compound & space group & case & method & average electron speed at the Fermi level [10⁵ m/s] & strain energy per atom [meV atom⁻¹] & average of the two in-plane principal stresses (tension taken as positive) [GPa] \\
\hline
YbPd2Pt & P4/mmm & (001)-plane biaxial strain: -0.8% & LDA+SOC & 0.657 & 1.465 & -1.715 \\